Calculated properties

| formula | symmetry | functional | result |
|---|---|---|---|
| La2CoHfO6 | P21/c | r2SCAN+U | Bader volume averaged over La sites 17.9 Å3; Bader volume averaged over Co sites 9.2 Å3; Bader volume averaged over Hf sites 9.6 Å3; Bader volume averaged over O sites 13.0 Å3 |
| YSn3S6 | P21/m | r²SCAN | Bader volume averaged over Y sites 14.5 Å3; Bader volume averaged over Sn sites 19.3 Å3; Bader volume averaged over S sites 28.0 Å3 |
| BaSr4Mg5 | P4/mmm | r²SCAN | Bader volume averaged over Ba sites 36.1 Å3; Bader volume averaged over Sr sites 25.9 Å3; Bader volume averaged over Mg sites 47.9 Å3 |
| Cs3Cu2Cl5 | Pnma | r2SCAN+rVV10 | Bader volume averaged over Cs sites 37.2 Å3; Bader volume averaged over Cu sites 14.3 Å3; Bader volume averaged over Cl sites 32.7 Å3 |
| Mg2Rh3 | C2/m, no. 12 | r²SCAN | Bader volume averaged over Mg sites 6.6 Å3; Bader volume averaged over Rh sites 22.2 Å3 |
| Mg2RhPt9 | P4/mmm, no. 123 | r²SCAN | Bader volume averaged over Mg sites 4.9 Å3; Bader volume averaged over Rh sites 13.4 Å3; Bader volume averaged over Pt sites 17.6 Å3 |
| In5Se6 | C2/m, no. 12 | r2SCAN+rVV10 | Bader volume averaged over In sites 18.8 Å3; Bader volume averaged over Se sites 30.4 Å3 |
| Nd3Mn4Sn4 | Immm, no. 71 | r²SCAN | Bader volume averaged over Nd sites 22.0 Å3; Bader volume averaged over Mn sites 17.4 Å3; Bader volume averaged over Sn sites 31.5 Å3 |
| Tl3U2NpSe6 | C2/m, no. 12 | r2SCAN+rVV10 | Bader volume averaged over Tl sites 31.2 Å3; Bader volume averaged over U sites 22.6 Å3; Bader volume averaged over Np sites 22.4 Å3; Bader volume averaged over Se sites 33.2 Å3 |
| Ti10Sn6Si | P-31m, no. 162 | r²SCAN | Bader volume averaged over Ti sites 12.5 Å3; Bader volume averaged over Sn sites 27.6 Å3; Bader volume averaged over Si sites 23.2 Å3 |
| Ca2Os2O7 | Fd-3m, no. 227 | r²SCAN | Bader volume averaged over Ca sites 11.7 Å3; Bader volume averaged over Os sites 10.7 Å3; Bader volume averaged over O sites 12.8 Å3 |
| V3CSb | Cmcm, no. 63 | r²SCAN | Bader volume averaged over V sites 10.7 Å3; Bader volume averaged over C sites 11.5 Å3; Bader volume averaged over Sb sites 25.0 Å3 |
| Mg2Zn | P-62m | r²SCAN | Bader volume averaged over Mg sites 7.9 Å3; Bader volume averaged over Zn sites 41.3 Å3 |
| Ag2CuCl6 | P21/c, no. 14 | r2SCAN+U+rVV10 | Bader volume averaged over Ag sites 17.8 Å3; Bader volume averaged over Cu sites 11.0 Å3; Bader volume averaged over Cl sites 25.9 Å3 |
| CrMnPtGa | F-43m, no. 216 | r²SCAN | Bader volume averaged over Cr sites 11.8 Å3; Bader volume averaged over Mn sites 11.3 Å3; Bader volume averaged over Pt sites 21.4 Å3; Bader volume averaged over Ga sites 13.1 Å3 |
| Au2Bi | Fd-3m | r²SCAN | Bader volume averaged over Au sites 20.1 Å3; Bader volume averaged over Bi sites 24.3 Å3 |
| Mg13Pt2 | P-1, no. 2 | r²SCAN | Bader volume averaged over Mg sites 15.0 Å3; Bader volume averaged over Pt sites 61.3 Å3 |
| NbNi4Pt | F-43m, no. 216 | r²SCAN | Bader volume averaged over Nb sites 12.4 Å3; Bader volume averaged over Ni sites 10.6 Å3; Bader volume averaged over Pt sites 18.0 Å3 |
| Fe5SiC | Cmc21, no. 36 | r²SCAN | Bader volume averaged over Fe sites 10.4 Å3; Bader volume averaged over Si sites 12.8 Å3; Bader volume averaged over C sites 8.8 Å3 |
| CaZn2Ga3 | Immm, no. 71 | r²SCAN | Bader volume averaged over Ca sites 13.6 Å3; Bader volume averaged over Zn sites 18.0 Å3; Bader volume averaged over Ga sites 20.8 Å3 |
| BaSr2TeO6 | R-3 | r²SCAN | Bader volume averaged over Ba sites 23.6 Å3; Bader volume averaged over Sr sites 18.0 Å3; Bader volume averaged over Te sites 8.5 Å3; Bader volume averaged over O sites 15.6 Å3 |
| NaDyPd6O8 | Pm-3, no. 200 | r²SCAN | Bader volume averaged over Na sites 7.9 Å3; Bader volume averaged over Dy sites 12.4 Å3; Bader volume averaged over Pd sites 14.5 Å3; Bader volume averaged over O sites 10.3 Å3 |
| C20H22F6S2Sb | P-1, no. 2 | r2SCAN+rVV10 | Bader volume averaged over C sites 9.0 Å3; Bader volume averaged over Sb sites 8.2 Å3; Bader volume averaged over H sites 6.4 Å3; Bader volume averaged over S sites 24.5 Å3; Bader volume averaged over F sites 16.8 Å3 |
| CsMgCoH6 | P312 | r²SCAN | Bader volume averaged over Cs sites 39.9 Å3; Bader volume averaged over Mg sites 6.1 Å3; Bader volume averaged over Co sites 12.2 Å3; Bader volume averaged over H sites 9.9 Å3 |
| RbFeNbS3 | P21/m, no. 11 | r²SCAN | Bader volume averaged over Rb sites 26.4 Å3; Bader volume averaged over Fe sites 11.7 Å3; Bader volume averaged over Nb sites 12.8 Å3; Bader volume averaged over S sites 26.5 Å3 |
| HfRhIn | P-62m, no. 189 | r²SCAN | Bader volume averaged over Hf sites 14.5 Å3; Bader volume averaged over Rh sites 21.7 Å3; Bader volume averaged over In sites 19.0 Å3 |
| EuZrAs2 | R-3m, no. 166 | r²SCAN | Bader volume averaged over Eu sites 19.4 Å3; Bader volume averaged over Zr sites 14.8 Å3; Bader volume averaged over As sites 30.2 Å3 |
| ZrRhPdCu | F-43m | r²SCAN | Bader volume averaged over Zr sites 12.3 Å3; Bader volume averaged over Rh sites 18.5 Å3; Bader volume averaged over Pd sites 17.9 Å3; Bader volume averaged over Cu sites 12.6 Å3 |
| SrAu4Si2 | Cmmm | r²SCAN | Bader volume averaged over Sr sites 17.2 Å3; Bader volume averaged over Au sites 22.0 Å3; Bader volume averaged over Si sites 15.1 Å3 |
| Cs2Cd2SnTe4 | C2/m, no. 12 | r2SCAN+rVV10 | Bader volume averaged over Cs sites 40.0 Å3; Bader volume averaged over Cd sites 22.7 Å3; Bader volume averaged over Sn sites 26.0 Å3; Bader volume averaged over Te sites 46.3 Å3 |
| C18H12Br2 | P21/c, no. 14 | r2SCAN+rVV10 | Bader volume averaged over C sites 10.4 Å3; Bader volume averaged over H sites 6.7 Å3; Bader volume averaged over Br sites 35.5 Å3 |
| C10H18FNO3 | P21, no. 4 | r2SCAN+rVV10 | Bader volume averaged over C sites 7.4 Å3; Bader volume averaged over H sites 6.3 Å3; Bader volume averaged over O sites 15.9 Å3; Bader volume averaged over N sites 10.8 Å3; Bader volume averaged over F sites 15.5 Å3 |